germanium-I(100) slab, terminated by Ge over Ge by r²SCAN → surface energy 1.10 J/m2; vs experimental value: Ge (Fd-3m): surface energy = 1.06 J/m² ({111} implied)
Rh₃MnMg₂ in Cmmm by r²SCAN → plasma frequency 3.18 eV, rms Fermi velocity 3.43 ×10⁵ m/s, resistivity times mean free path 18.9 ×10⁻¹⁶ Ω m², lowest plasma frequency 2.92 eV, highest plasma frequency 3.53 eV, resistivity times mean free path along best axis 15.5 ×10⁻¹⁶ Ω m²
UAc₂Sr₃N₆ in C2/m by r²SCAN → electrons per atom (filled shells, U 5f) 2.6, band centre from the valence band top (filled shells, U 5f) -1.14 eV, electrons per atom (filled shells, N 2p) 4.1, band centre from the valence band top (filled shells, N 2p) -1.38 eV
apatite-type V₃Ba₅O₁₂F, oxygen-on-fluorine antisite, under the most favorable growth conditions for the defect by r²SCAN with HSE06 band edges → formation energy with Fermi level in mid gap 0.86 eV
rhombohedral silver bismuth diselenide by HSE06 + spin-orbit coupling → undoped Seebeck coefficient (300 K) 110 μV/K, undoped Seebeck coefficient (600 K) 119 μV/K, undoped Seebeck coefficient (900 K) 125 μV/K
ZnFe₂C in R3m by r²SCAN → electrons per atom (filled shells, Fe 3d) 6.7, band centre from the Fermi level (filled shells, Fe 3d) -2.82 eV, electrons per atom (filled shells, Zn 3d) 10, band centre from the Fermi level (filled shells, Zn 3d) -7.49 eV, electrons per atom (filled shells, C 2p) 3.4, band centre from the Fermi level (filled shells, C 2p) -6.01 eV
TiAl₃N₄ in Pm3̄m by r²SCAN → density 4.42 g/cm³
TiMg₃BaN₄ in Cm, titanium-on-magnesium antisite, 2a (0.65, 0, 0.83), allowed μ_i giving the lowest defect ΔH_f by r²SCAN with HSE06 band edges → formation energy with Fermi level at valence band top (charge +2) -3.64 eV, formation energy with Fermi level at valence band top (charge +1) -1.20 eV, formation energy with Fermi level at valence band top (charge 0) 2.04 eV, formation energy with Fermi level at valence band top (charge -2) 9.00 eV
Cu₂Pd₈Ti in C2/m by r²SCAN → elastic constant (C44) 85.2 GPa, elastic constant (C55) 37.1 GPa, elastic constant (C66) 88.9 GPa, elastic constant (C15) -25.2 GPa, elastic constant (C25) 3.7 GPa, elastic constant (C35) 18.8 GPa
Ir₃Ca₅O₁₂ in P6̄2m, manganese-on-iridium substitution, 1 of 6 replaced by vdW-DF-cx → spin polarisation near the Fermi level 4.79 %, net spin moment of the cell 1.265 μB, largest spin moment on one atom 2.680 μB
MnZrAs₂O₈ in I4̄m2 by r²SCAN+U → largest spin moment within a sphere 4.31 μB
Mn₃MoSc₂ in C2/m by r²SCAN → log moment slope with log volume 1.50, hydrostatic bulk modulus 75.7 GPa
AgCu₄Zr in F4̄3m by Meep, on r²SCAN → wire-grid extinction ratio at 248 nm 28.3 dB, wire-grid transmittance at 248 nm 45 %
C₁₂H₈F₂N₂O₂ in P1̄ by r²SCAN+rVV10 → energy above hull 281 meV/atom, cohesive energy 5.26 eV/atom, density 1.67 g/cm³
AlZnPtTi in F4̄3m by r²SCAN → mean Bader charge (Ti) 1.43 e, mean Bader charge (Pt) -2.66 e, mean Bader charge (Zn) -0.44 e, mean Bader charge (Al) 1.66 e
In₃Zn₂Sr in C2/m by r²SCAN → absorption of a small sphere in water (400 to 700 nm) 12 μm²/μm³, absorption of a small sphere in water (700 to 1350 nm) 3.2 μm²/μm³
NpTl₂LiSe₄ in P2/m by HSE06 → computed least direct gap 0.47 eV
CdLiRbTe₂ in I4̄m2 by r²SCAN+rVV10 → nearest neighbours (Cd–Te) 2.85 Å, nearest neighbours (Li–Te) 2.85 Å, nearest neighbours (Rb–Te) 3.85 Å
ScLiRb₂Cl₆ in Fm3̄m by r²SCAN+rVV10 → field gradient Vzz (Rb) 0.00 ×10²¹ V/m², field gradient Vzz (Li) 0.00 ×10²¹ V/m², field gradient Vzz (Sc) 0.00 ×10²¹ V/m², field gradient Vzz (Cl) 5.73 ×10²¹ V/m², field gradient's asymmetry (Cl) 0.00, quadrupole coupling size (Cl) 11.3 MHz
AlCd₂AgSe₄ in I4̄2m by HSE06 → computed smallest direct gap 1.839 eV
ordered Mg₀.₅Hg₀.₅S₀.₂₅Se₀.₇₅ in R3m, uniaxial [11̄00] strain of +1.5% by HSE06 → computed smallest direct gap 0.893 eV, energy relative to the unstrained cell 0.615 meV/atom, uniaxial stress, positive in tension 0.716 GPa
Ca3Mo2O7 in Cc, (110) surface, ending in O (out of CaO) over Ca (out of CaO) and MoO2, from the bulk band edges by HSE06 → surface ionization energy 3.88 eV
AlB₃P₂Sb₂ in Cmm2 by r²SCAN → longest distance from P to its first shell of neighbours 2.289 Å
ordered Hf₀.₅Ti₀.₅Ag₂ in P4/mmm by r²SCAN → states at the Fermi level per eV per atom of its element (Hf 5d) 0.66, states at the Fermi level per eV per atom of its element (Ti 3d) 0.91, states at the Fermi level per eV per atom of its element (Ag 4d) 0.032
NiAgCo₂ in P4/mmm by MACE-MPA-0 (machine-learned potential) → energy of formation 0.34 eV/atom
La₄AsNSe₂ in P2/m by r²SCAN+rVV10 (remark: metallic, and in good metals electrons carry most of the heat) → bulk over shear modulus 1.84, longitudinal sound speed 4.71 km/s, transverse sound speed 2.64 km/s, mean sound speed 2.94 km/s, Debye temperature 296 K, minimum lattice thermal conductivity 0.63 W/(m K)
Cu6As4S9 in P1, S on As's site, site 1a at 0.87 0.29 0.37 by r²SCAN with HSE06 band edges (remark: further charges may be stable) → unpaired electrons (charge 0) 1, unpaired electrons (charge -1) 0.00
TiAcKS₄ in P2₁/m by r²SCAN+rVV10 → electrons per atom (filled shells, S 3p) 4.7, band centre from the valence band top (filled shells, S 3p) -1.58 eV
Ca2Rh2Tl3 in C2/m by r²SCAN → colour CIELAB (L*) 77, colour CIELAB (a*) 2, colour CIELAB (b*) 1, colour CIELAB (C*) 2
BiSb₃S₆ in Cm by PET-OMAD-S+D3(BJ) (machine-learned potential) → energy of formation -0.40 eV/atom
elpasolite cesium sodium lanthanum chloride in Fm3̄m by r²SCAN+rVV10 → elastic constant (C11) 48.2 GPa, elastic constant (C12) 9.9 GPa, elastic constant (C44) 8.5 GPa
Rh₃La₂Ge in R3̄m, -1.5% (0001) biaxial strain by HSE06 → lowest optical phonon at the zone centre (negative if imaginary) 76.44 cm⁻¹